First-principles data

compound, symmetry, system, theory, remark, result
Mn₃GaVSe₈, R3m, -0.5% biaxial strain in the (0001) plane, r2SCAN meta-GGA, doubtful, "near-Fermi-level density of states (DOS, window half-width ≈ 0.4 eV) 0.270 states/eV per atom; spin polarisation of the electronic states near the Fermi level 48.80 %; max. atomic spin moment ms 2.975 μ_B"
Ti₃TaRh₄, Pmma, -, r2SCAN meta-GGA, -, average QTAIM atomic volume of Ti 9.7 Å³; average QTAIM atomic volume of Ta 14.0 Å³; average QTAIM atomic volume of Rh 19.3 Å³
Ga3Al4P6As, R3m, +2.4% biaxial strain in the (0001) plane, MACE-MPA-0 (machine-learned potential), -, energy difference ΔE with respect to the unstrained lattice 13.55 meV per atom; mean in-plane stress σ∥ (positive = tensile) 4.144 GPa
L21 Co₂ZrAl, -, "(1 1 1)-oriented surface, terminated by half a layer of Zr, with Co beneath", r2SCAN meta-GGA, -, Δz of surface Zr (positive away from the slab center) -0.09 Å
FrEuPS₄, P2₁/m, -, r2SCAN+rVV10, -, volume per atom 27.5 Å^3/atom
RbInMo₂O₈, Pnma, -, r2SCAN meta-GGA, -, dNN(Mo–O) 1.71 Å; dNN(In–O) 2.13 Å; dNN(Rb–O) 2.81 Å
LiNi2Fe3O4(BO3)2, Pbam, -, r2SCAN+U, -, volume per atom 9.5 Å^3/atom
RuRh₃Pt₄, C2/m, -, r2SCAN meta-GGA, -, Drude plasma frequency 6.53 eV; Fermi-surface rms average of vF 3.97 ×10⁵ m/s; figure of merit ρ0λ 5.02 ×10⁻¹⁶ Ω m²; minimum plasma frequency 6.27 eV; maximum plasma frequency 6.85 eV; ρ0λ along the best axis 4.43 ×10⁻¹⁶ Ω m²
Si₂N₂O, Cmc2₁, B-O pair (B_Si–O_N), HSE06 hybrid DFT, -, binding energy of the complex (> 0 is attractive) for B_Si⁰ + O_N⁺ ⇌ (B_Si–O_N)⁺ 0.95 eV; binding energy of the complex (> 0 is attractive) for B_Si⁻ + O_N⁺ ⇌ (B_Si–O_N)⁰ 2.01 eV; binding energy of the complex (> 0 is attractive) for B_Si⁻ + O_N⁻ ⇌ (B_Si–O_N)²⁻ -0.32 eV
TaFe₄B₂, Cmmm, -, r2SCAN meta-GGA, -, calculated energy gap including spin-orbit interaction 0.00 eV
beta-HfMo2O8, C2/c, -, r2SCAN meta-GGA, -, "lowest optical-branch frequency at the BZ center (negative for an imaginary mode) 68.84 1/cm; orientationally averaged electronic relative permittivity εr,∞ 4.472; mean long-wavelength refractive index 2.115"
Tl₅MnBr₈, C2, -, r2SCAN+U+rVV10, -, Br 4p-band center vs. VBM (occupied states) -1.84 eV
Sc₃Ni₂Ga₇, Cmmm, -, r2SCAN meta-GGA, -, ρ × λ (worst axis) 28.7 ×10⁻¹⁶ Ω m²
Pt₄CuSn, C2/m, "(1 0 0)-oriented surface, 6.6 Å film", HSE03+SOC, -, "near-Fermi-level density of states (DOS, window half-width ≈ 0.2 eV) 0.503 states/eV per atom"
K₄Na₃AgCl₈, R3̄m, -, r2SCAN+rVV10 shifted to the HSE06 gap, -, refractive index in the long-wavelength limit 1.61; clamped-ion dielectric permittivity ε(∞) 2.60; RI at 589 nm 1.63; birefringence in the long-wavelength limit 0.002; refractive-index anisotropy at 589 nm 0.002; Vd 48
Ti3NbN4, Pm-3m, -, r2SCAN meta-GGA, -, mean imaginary part of the interband dielectric function from 800 to 2500 nm 11
MgTiRh₂, P4/mmm, -, r2SCAN meta-GGA, -, unscreened Drude ħω_p 2.78 eV; lowest principal unscreened plasma frequency 2.17 eV; lowest volume plasmon energy Ep 12.47 eV; opaque-surface solar absorptance α_sol 44 %; visible light transmittance of a 10 nm film 27 %; width of the energy range where the principal components of Re ε differ in sign 0.00 eV
Bi₂In₄S₉, P2₁/m, "(1 0 0)-oriented surface, BiS₃-terminated, with BiIn beneath, from the bulk band edges", HSE06 hybrid DFT, -, E_vac − E_VBM 7.08 eV
CuZnS₂, R3m, (112̄0)-oriented surface, r2SCAN meta-GGA, -, E_vac − EF 5.49 eV
Ti₂W, I4/mmm, -1.5% biaxial strain in the (001) plane, EAM (force field), doubtful: it relaxed to a cell whose proportions differ from the given one's by over 8%, volume per atom 17.0 Å^3/atom
Tm₄GaS₂, Cmcm, -, r2SCAN meta-GGA, 4f moments left out, magnetic moment per atom 0.00 μB/atom
MnTa₂F₁₂, P1̄, -, r2SCAN+U+rVV10, -, B/G ratio 1.53; P-wave velocity VP 2.80 km s⁻¹; shear wave velocity 1.66 km s⁻¹; average speed of sound 1.83 km s⁻¹; Debye temperature TD 229 K; amorphous limit of the lattice thermal conductivity 0.60 W m⁻¹ K⁻¹
BaAu4Sn4, C2/m, -, r2SCAN meta-GGA, -, interband part of Im ε(ω) at a photon energy of 0.5 eV 67; interband part of Im ε(ω) at a photon energy of 0.75 eV 59; interband part of Im ε(ω) at a photon energy of 1 eV 46; interband part of Im ε(ω) at a photon energy of 1.25 eV 32; interband part of Im ε(ω) at a photon energy of 1.5 eV 24; interband part of Im ε(ω) at a photon energy of 2 eV 17
PdBi₂, I4/mmm, -, r2SCAN+rVV10, -, 11 component of the elastic stiffness tensor in Voigt notation 98.9 GPa; 12 component of the elastic stiffness tensor in Voigt notation 59.4 GPa; 13 component of the elastic stiffness tensor in Voigt notation 46.8 GPa; 33 component of the elastic stiffness tensor in Voigt notation 68.1 GPa; 44 component of the elastic stiffness tensor in Voigt notation 13.6 GPa; 66 component of the elastic stiffness tensor in Voigt notation 19.9 GPa